1. O3-LiCrO2: r2SCAN+U ρ 4.33 g/cm³, ΔE vs. competing phases -139 meV/atom
2. hexagonal NbSeTe (P-6m2), neutral Nb vacancy defect (next to 6 Te), 24-atom cell, from the pure elements: PBE+D3(BJ) defect formation energy 2.3 eV
3. tetragonal WTeBr4 (I4): r2SCAN+D4 polar well depth 160.6 meV/atom
4. tetragonal BaCa2Sb2 (I4/mmm): DFT-HSE06 calculated smallest direct gap 0.61 eV
5. monoclinic Li3Mn2CAs2 (C2/m): DFT-r2SCAN ρ 3.67 g/cm³, ΔE vs. competing phases 37 meV/atom, cohesive energy per atom 3.62 eV atom⁻¹
6. tetragonal GaAlSb2 (P-4m2): DFT-PBE cell volume per atom 30 A^3/atom
7. tetragonal HfSiC2 (P-4m2): DFT-r2SCAN unit-cell edge length a 3.300 angstrom, cell length c 4.792 angstrom, ρ 7.337 g/cm³, nearest-neighbor distance averaged over all atoms 1.996 angstrom, shortest center-to-vertex distance in the Si coordination polyhedron 1.949 angstrom, distance from Si to its farthest first-shell neighbor 1.949 angstrom
8. hcp Mg: DFT-r2SCAN formation energy per atom 0.0 eV atom⁻¹